First-principles data

Tl4O(CO3) (space group Pc) by r2SCAN+rVV10 => cell volume 711.4 Å³, number of formula units Z 4, volume per atom 19.76 Å³
HgAsO3 (space group P-31m, #162) by r2SCAN+rVV10 => cell volume (Z = 2) 155.5 Å³, volume per atom 15.55 Å³
SiWO5 (space group C2/c) by PBEsol => cell volume (Z = 4) 359.0 Å³
NbNi4 (space group R-3m, #166) by PBEsol => cell volume (hexagonal axes, 15 atoms) 179.5 Å³